LuZnGaO4 in P4122 by r2SCAN+U, scaled to measurement => photoluminescence (PL) emission energy of divalent manganese from r2SCAN with a Hubbard U correction 2.55 eV
CaBiO(CO3)F in Pca2_1 by r2SCAN+U, scaled to measurement => photoluminescence (PL) emission energy of divalent manganese from r2SCAN with a Hubbard U correction 2.23 eV
cubic perovskite potassium magnesium trifluoride by r2SCAN+U, scaled to measurement => photoluminescence (PL) emission energy of divalent manganese from r2SCAN with a Hubbard U correction 2.07 eV